DFT results

With r²SCAN, we obtain for AuIr₂Mg₂Sc₅ (P4/mbm) a Sc 3d PDOS at EF (states/eV/Sc atom) of 1.10, an Ir 5d PDOS at EF (states/eV/Ir atom) of 0.29 and an Au 5d PDOS at EF (states/eV/Au atom) of 0.10.
Calculations on monoclinic indium vanadate (C2/m) with LDA (remark: doubtful: it includes the strain energy of another functional's geometry) yield a formation enthalpy of -2.25 eV per atom.
With r2SCAN+U shifted to the HSE06 gap, we obtain for layered LiFeO2 (R-3m) an absorption threshold for vertical transitions at α = 1 μm⁻¹ of 3.80 eV, a calculated absorption onset relative to the band gap of 1.01 eV, an absorption threshold for vertical transitions at α = 10 μm⁻¹ of 3.88 eV, a coefficient of direct absorption for 589 nm light of 0.00 per μm and an ideal solar cell efficiency for a 0.5 μm thick absorber with direct absorption only of 1.0 %.
Calculations on Bi₂Pt₂Ca (P2₁/m) with r2SCAN+rVV10 yield a ρλ along the worst axis of 46.8 ×10⁻¹⁶ Ω m².